DFT results

formula & symmetry & system & method & remark & result \\
\hline
Ag$_2$GeSiTe$_4$ & Fmm2, orthorhombic & mobile holes (h⁺) & r²SCAN with spin–orbit coupling & The undoped crystal's own electrons and holes change the coefficient by 10 μV/K or more up to 10¹⁸ per cm³ at 300 K, up to 10¹⁹ at 600 K and up to 10²⁰ at 900 K, and the second set's often at heavier doping and lower temperature too. Those values, of which some even have their sign reversed, hang on the gap, and on giving electrons and holes the same relaxation time. r2SCAN usually makes a gap too narrow. HSE06 gives these bands a gap of 0.41 eV & highest power factor over relaxation time (300 K) 8.4 ×10¹⁰ W/(m K² s); highest power factor over relaxation time (600 K) 28 ×10¹⁰ W/(m K² s); highest power factor over relaxation time (900 K) 49 ×10¹⁰ W/(m K² s) \\
C₃H₄AgN₃ & Pna2₁ & holes in the valence band & r²SCAN with spin–orbit coupling & - & highest power factor over relaxation time (300 K) 9.3 ×10¹⁰ W/(m K² s); highest power factor over relaxation time (600 K) 8.6 ×10¹⁰ W/(m K² s); highest power factor over relaxation time (900 K) 8.4 ×10¹⁰ W/(m K² s) \\
ordered Ba$_{0.8}$Sr$_{0.2}$Te & R-3m, rhombohedral & mobile holes (h⁺) & r²SCAN with spin–orbit coupling & - & highest power factor over relaxation time (300 K) 5.6 ×10¹⁰ W/(m K² s) \\
MgGa$_2$SiAs$_4$ & I-42m, tetragonal & n-type carriers & r²SCAN with spin–orbit coupling & - & highest power factor over relaxation time (with a coefficient of at least 100 microvolt per K, 600 K) 14 ×10¹⁰ W/(m K² s); highest power factor over relaxation time (with a coefficient of at least 100 microvolt per K, 900 K) 31 ×10¹⁰ W/(m K² s) \\